(001)-oriented Mg4YPt2 surface (P42/mnm), 4.4 Å film by vdW-DF (remark: doubtful: it includes the strain energy of another functional's geometry) → surface energy 1.13 J m⁻²
Ba3Te2S (Immm) by r2SCAN+rVV10 shifted to the HSE06 gap → calculated absorption edge offset above Eg 0.38 eV, threshold energy for direct absorption of 10 per micrometer 2.95 eV, direct-transition absorption coefficient α(589 nm) 0.00 per μm, theoretical maximum power conversion efficiency of a 0.5 μm thick solar cell from direct absorption 7.8 %
CsCu3O2 (P-3m1), conduction-band electrons by HSE06 + spin-orbit coupling → maximum power factor divided by relaxation time at 300 K with a Seebeck coefficient magnitude of at least 100 μV/K 16 ×10¹⁰ W/(m K² s)
H5NF2 (Imm2) by PET-MAD-S 1.6+D3(BJ) (machine-learned potential) → formation enthalpy -1.14 eV per atom [experiment: H5NF2 (solid, Pmna): formation enthalpy -191.9 kcal/mol (single crystal, 298 K)]
amorphous Ge38Se37Sb25 by r2SCAN with HSE06's shift (remark: a learned potential made the glass) → refractive index n at λ = 1550 nm 4.532
Rb6TaNbSe6Te2 (Cm) by PET-OMAD-S+D3(BJ) (machine-learned potential) → atomic volume 33.8 Å³ per atom
NaHgF4 (C2/m) by r2SCAN shifted to the HSE06 gap → n∞ 1.78, optical permittivity ε_opt 3.19, n at 589 nm 1.98, birefringence Δn at long wavelengths 0.476, optical birefringence at 589 nm 0.751, threshold energy for direct absorption of 1 per micrometer 2.32 eV
Pt4NiCu3 (P4/mmm) by PBEsol → unit-cell edge length a 3.847 angstrom, cell parameter along the c axis 7.120 angstrom, calculated density 16.23 g/cm^3, average nearest-neighbour interatomic distance 2.614 angstrom, shortest bond length from Ni to its first coordination sphere 2.607 angstrom, distance from Ni to its farthest first-shell neighbor 2.720 angstrom
C3H12TlN (R3m), at 3 GPa by HSE06+D3 (remark: doubtful) → average electron effective mass 1.99 m_e
LaGaOSe2 (Pca21) by Hartree-Fock → calculated minimum vertical band gap 8.504 eV
YCo3B2 (P6/mmm), on the lattice of ScCo3B2 by r2SCAN → electronic density of states near the Fermi level (within about 0.2 eV) 0.362 states/eV per atom, spin polarisation in the vicinity of the Fermi level -14.89 %, maximum spin magnetic moment on a single atom 0.360 Bohr magnetons, ħω_p,ab 2.397 eV, basal-plane ρλ 33.10 10⁻¹⁶ Ω m²
Ir2Cu2Ag (C2/m) by PET-OMat-S (machine-learned potential) → min. optical phonon freq. at Γ (imag. as negative) 49.02 1/cm